We ran DFT (r2SCAN) on the 237Np Mössbauer spectrum of N6NpZr3 (R-3, rhombohedral) and found that its mean isomer shift against NpAl2 is -57 mm/s.